Within r2SCAN meta-GGA, tetragonal lanthanum dicarbide is found to have an α_V K_T (r2SCAN, 300 K) of 2.65 MPa/K.